- PtPdCd2Sm4O12 [P-1, triclinic]: r2SCAN meta-GGA (remark: 4f moments left out) magnetic moment 0.00 μB/formula unit
- FeScC2 [Amm2, orthorhombic]: vdW-DF-C09 (remark: other calculations of this phase find no net moment) magnetic moment 0.81 μB/formula unit
- lead zinc tungstate [Fm-3m, cubic]: r2SCAN meta-GGA magnetic moment 0.00 μB/formula unit
- AlMn22C6 [Fm-3m, cubic]: r2SCAN meta-GGA magnetic moment 0.00 μB/formula unit